Computed values

formula & symmetry & system & functional & remark & result \\
\hline
triclinic In4O12Sn3 & P-1, No. 2 & substitutional Cu on the In site (CuIn) & r2SCAN, against HSE06's band edges & - & donor ionization energy 1.67 eV; acceptor transition level relative to the valence band maximum 1.92 eV; depth of the deepest CTL from the closest band edge 1.09 eV \\
germanium (Ge) & - & Li in an interstitial position (Li_i) & a hydrogen-like model (on r2SCAN's band mass) & a hydrogen-like estimate & donor ionization energy 0.01 eV; depth of the deepest CTL from the closest band edge 0.01 eV \\